DFT (r2SCAN) run on β-CdP₂O₆ finished: average QTAIM atomic volume of Cd = 15.3 Å³, average QTAIM atomic volume of P = 2.9 Å³, average QTAIM atomic volume of O = 16.0 Å³
RPBE run on tetragonal Co₈Ge in No. 139 (remark: on (301)) finished: PZC (RPBE) = -0.01 V, RPBE electric double-layer capacitance = 16.5 μF/cm²
r2SCAN+U+rVV10 run on rhombohedral Mg₃VBr₈ in No. 166 finished: magnetization M = 0.00 Bohr magnetons per atom
OFR2 run on tetragonal Rh₄Cu(110) surface in No. 87, 12.6 Å thick (remark: doubtful: it includes the strain energy of another functional's geometry) finished: E_surf = 2.74 J/m²
DFT (r2SCAN) run on rhombohedral GaAl₃O₆ in No. 148 finished: peak center of the strongest Raman line = 743 cm^-1, percentage share of the strongest Raman line in the spectrum's area = 21, scattering efficiency of the strongest Raman line = 6.5 ×10⁻⁹ per cm per sr, Raman efficiency summed over all modes = 30 ×10⁻⁹ per cm per sr, average electronic contribution to the dielectric constant = 3.28
DFT (r2SCAN) run on triclinic Cu₂MoO₃ in No. 2 finished: theoretical density = 5.79 g/cm^3, decomposition energy (negative if stable) = 42 meV atom⁻¹, cohesive energy of the solid = 5.00 eV per atom, D(E_F) = 0.15 per eV per atom
r2SCAN+U run on orthoferrite TmFeO₃(001) surface, O termination above 2 O and Tm finished: vertical relaxation of surface oxygen (negative towards the centre of the slab) = -1.23 Å
r2SCAN+rVV10 run on triclinic C₂₀H₂₂MnN₁₂O₄ in No. 2 finished: magnetization = 0.11 T
DFT (r2SCAN) run on CaRhIn5 in P4/mmm finished: Drude plasma energy ħΩ_p = 5.01 eV, RMS Fermi velocity = 8.16 ×10⁵ m/s, ρ_0λ product = 17.1 ×10⁻¹⁶ Ω m², lowest free-carrier plasma energy = 4.56 eV, ħω_p (max) = 5.22 eV, resistivity × MFP along the best axis = 15.9 ×10⁻¹⁶ Ω m²
r2SCAN+rVV10 with HSE06 band edges run on InSe (0001) (P6₃/mmc) with a monoclinic MgWO₄ (010) overlayer finished: valence band offset of the film with respect to the substrate = -2.66 eV, conduction band offset of the film with respect to the substrate = 1.04 eV
r2SCAN+SOC run on tetragonal Cu₂CdO₄ in No. 141, hole transport (remark: The undoped crystal's own electrons and holes change the coefficient by 10 μV/K or more up to 10¹⁹ per cm³ at 600 K and up to 10²⁰ at 900 K, and the second set's often at heavier doping and lower temperature too. Those values, of which some even have their sign reversed, hang on the gap, and on giving electrons and holes the same relaxation time. r2SCAN usually makes a gap too narrow. HSE06 gives these bands a gap of 2.40 eV) finished: maximum PF/τ at room temperature = 29 ×10¹⁰ W/(m K² s), maximum PF/τ at 600 K = 47 ×10¹⁰ W/(m K² s), maximum PF/τ at 900 K = 52 ×10¹⁰ W/(m K² s)
PET-MAD-S 1.6 (machine-learned potential) run on orthorhombic ScCu₂Au₂Sn in No. 44 finished: formation enthalpy = -0.31 eV per atom